Computed values

| Compound | Space group | Case | Method | Remark | Result | expt. |
|---|---|---|---|---|---|---|
| CdTe4 | No. 84 | - | r2SCAN+rVV10 | - | cell volume per atom 37.1 Å3/atom | - |
| SrSn2Te3(010) | No. 12 | 13.7-Å-thick slab | HISS | - | surface electron affinity (EA) 4.76 eV | - |
| Fd-3m NdMg2(111) on R-3c InF3(0001) | - | - | r2SCAN+rVV10 | this method failed a lab check: work of separation | work of separation (WoS) 2.92 J/m2 | - |
| MgTiIrIn | No. 216 | - | HSE06 | - | calculated minimum direct energy gap 1.59 eV; calculated SOC-corrected band gap 1.20 eV; calculated direct gap Eg,dir with spin-orbit coupling included 1.52 eV | - |
| CsNaPo | No. 129 | - | r2SCAN+rVV10 shifted to the HSE06 gap | - | n(0) 2.18; high-frequency relative permittivity 4.75; index of refraction at 589 nm 2.43; Δn(λ → ∞) 0.010; birefringence at 589 nm 0.016; optical absorption edge at 1 μm⁻¹ (direct transitions only) 2.24 eV | - |
| Cr2Pd9Sb | No. 123 | - | r2SCAN | - | density of states at the Fermi level 0.94 per eV per atom | - |
| Sc3As2Te | No. 194 | - | PBEsol + spin-orbit coupling | - | total e–ph coupling constant 0.13; share of the total EPC constant due to the three lowest-frequency phonon branches 6 %; SC transition temperature (Tc) 0.00 K; anisotropic superconducting transition temperature 0.00 K; Sommerfeld constant γ including the electron-phonon factor (1 + λ) 4.6 mJ/(K² mol of formula units); density of states at the Fermi level for both spins 0.29 per eV per atom | - |
| KReO3 | Cmmm | (010) surface | r2SCAN | - | electron work function 1.04 eV | - |
| Nb6VZn | No. 139 | - | PET-OMat-S (machine-learned potential) | - | minimum optical phonon frequency ω_min at the Γ point (imaginary modes negative) 80.87 cm^-1 | - |
| ordered Sn0.25Si0.75 | No. 187 | +1% uniaxial deformation along [0001], cell otherwise fixed | LDA | - | calculated band gap Eg 0.00 eV | - |
| CrTaO4 | P2/c | - | r2SCAN+U | - | elastic stiffness C46 19.7 GPa | - |
| TbNi2P2 | No. 139 | - | r2SCAN | - | elastic shear modulus 92.8 GPa; Young's modulus E 233 GPa; Poisson's ratio σ 0.25; ρ_calc 8.05 g/cm³; bulk modulus of elasticity 158 GPa; universal anisotropy index A^U 0.29 | - |
| Ag(XeF2)2(PF6) | No. 140 | conduction-band electrons | r2SCAN + spin-orbit coupling | - | thermopower at room temperature for a doping level of 1e+18 cm⁻³ -588 μV K⁻¹; thermopower at room temperature for a doping level of 1e+19 cm⁻³ -391 μV K⁻¹; thermopower at room temperature for a doping level of 1e+20 cm⁻³ -206 μV K⁻¹; thermopower at room temperature for a doping level of 1e+21 cm⁻³ -83 μV K⁻¹ | - |
| CuGa2PSe2 | No. 119 | constrained to the CuGa2AsSe2 lattice | HSE12s | - | calculated Eg^dir 1.313 eV; median energy of optical transitions 5.494 eV | - |
| BaSb2Te4 | No. 166 | - | SCAN | doubtful: it includes the strain energy of another functional's geometry | formation enthalpy -0.56 eV/atom | - |
| AlSiP | No. 160 | (11-20)-plane biaxial strain: +2.25%, cell clamped out of plane | r2SCAN | - | mean nearest-neighbour distance 2.371 angstrom; minimum distance from Si to its nearest neighbors 2.323 angstrom; largest Si–ligand distance in the first coordination shell 2.542 angstrom | - |
| Zr4Ni2N | Fd-3m | Ni and Zr on each other's sites, charge: 0 | r2SCAN | - | close anti-site pair energy 0.95 eV | - |
| ScInCS | P2/m | - | PET-MAD-S 1.6 (machine-learned potential) | - | minimum optical phonon frequency ω_min at the Γ point (imaginary modes negative) 112.2 cm^-1 | - |
| W(S0.936O0.064)2 | No. 160 | disordered solid solution | HSE06 | - | calculated SOC-corrected band gap 1.53 eV; lowest direct bandgap Eg^dir at the computed k-points 2.39 eV; calculated bandgap bowing coefficient b 0.33 eV; Eg bowing b including spin-orbit effects 0.21 eV | - |
| TiCoSi | No. 189 | - | r2SCAN | - | partial DOS of Ti 3d states at EF per eV and Ti atom 0.52; partial DOS of Co 3d states at EF per eV and Co atom 0.48; partial DOS of Si 3p states at EF per eV and Si atom 0.11 | - |
| FeB-type manganese monoboride | - | - | vdW-DF-cx | - | net magnetic moment μ 0.87 μB per atom | saturation moment per atom 0.96 μB (0 K) |
| Sm3GaO6 | No. 36 | - | HSE06 | 4f levels left out | calculated minimum direct energy gap 5.50 eV | - |
| Zr4Ti3 | No. 176 | - | r2SCAN | - | elastic shear modulus 19 GPa; Young's modulus E 53 GPa | - |
| Y8Sc18VN27 | No. 12 | - | r2SCANh | the magnetic order is undecided | largest local moment 1.54 Bohr magnetons; magnetization 0.04 T | - |
| SrZr2N3 | P63/mmc | - | r2SCAN | - | bulk elastic modulus 181 GPa | - |
| KCuZrSe3(001) | No. 63 | outermost layer half a plane of KCuSe, subsurface Se | r2SCAN | - | surface energy σ 0.44 J/m2 | - |
| cadmium indium selenide | No. 121 | neutral V_Se center | r2SCAN+rVV10 | - | change in total cell magnetization due to one vacancy 0.00 Bohr magnetons | - |
| Cs2CaSnCl6 | No. 225 | - | r2SCAN + spin-orbit coupling | - | spin splitting of the valence band 0.00 meV; VB spin-splitting coefficient α 0.00 eV Å; conduction band spin-splitting energy 0.00 meV; linear spin-splitting coefficient of the conduction band 0.00 eV Å | - |
| BAs (100)/Ag2BaGeS4 (001) | - | - | r2SCAN+rVV10 | - | shortest interfacial contact distance 2.00 angstrom | - |
| LaMg4Ir | No. 51 | - | r2SCAN | - | lanthanum electric field gradient (Vzz) -4.95 ×10²¹ V/m²; magnitude of CQ(La) 24.7 MHz; highest zero-field quadrupole resonance frequency of the La nuclei 5.27 MHz | - |
| C17H13N3O6 | P-1 | - | r2SCAN+rVV10 | - | formation enthalpy -0.07 eV/atom | - |
| amorphous Hf51Ti32Sr17 oxide | - | - | r2SCAN | a learned potential made the glass | zero-frequency dielectric constant 19.9 | - |